Simulation summary

formula & symmetry & functional & theoretical onset above band gap [eV] & onset of direct absorption at 10 per μm [eV] & direct absorption at 589 nm [per μm] & efficiency of an ideal solar cell 0.5 μm thick by direct absorption [%] \\
\hline
NaNpOsO$_6$ & P$\bar{3}$1c, #163 & r2SCAN shifted to the HSE06 gap & 0.21 & 2.48 & 1.2 & 15.9 \\